With r²SCAN, we obtain for BaAl2C2 (P-3m1) a volume of the unit cell of 76.42 Å³, a number of formula units Z of 1 and a volume per atom of 15.28 Å³.
Calculations on W₃B₄ (tungsten boride) (Immm) with HSE yield a volume of the conventional unit cell of 133.9 Å³ and a number of formula units Z of 2.
With GGA-PBE, we obtain for Ba₂Be₂SbAs₃ (Imm2) a volume of the unit cell (16 atoms) of 390.4 Å³.
With r²SCAN+U, we obtain for Cu₂As₂O₇ (C2/m) a volume of the conventional unit cell of 269.7 Å³ and a number of atoms in the cell of 22.
With GGA-PBEsol, we obtain for intermetallic Mg₂Zn₁₁ (Pm3̄) a volume of the conventional unit cell of 585.8 Å³ and a number of formula units Z of 3.
Calculations on Pa2Ni6Ir2P (Amm2) with r²SCAN yield a unit cell volume (Z = 2) of 314.6 Å³.
With DFT-LDA, we obtain for intermetallic Ba₂Y₂LiAg₃ (I4mm) a unit cell volume of 417.2 Å³, a number of formula units Z of 2 and a volume per atom of 26.08 Å³.
With SevenNet-l3i5+D3(BJ) (machine-learned potential), we obtain for Ca2LaNbO6 (C2/m) a unit-cell volume of 287.0 Å³ and a number of formula units Z of 2.
With HSE, we obtain for Cs₂CaZn₂Se₃S (Cm) a unit-cell volume of 530.5 Å³, a number of formula units Z of 2 and a volume per atom of 29.47 Å³.
Calculations on Sn₂Te₂Se (Cmc2₁) with PET-MAD-S 1.6 (machine-learned potential) yield a unit cell volume (20 atoms) of 614.8 Å³.
With r²SCAN, we obtain for zinc blende CaO a volume of the unit cell of 141.7 Å³ and a number of formula units Z of 4.
Calculations on Na8Mo2N4SO3 (P1) with GGA-PBEsol yield a volume of the unit cell of 290.7 Å³ and a number of atoms in the cell of 18.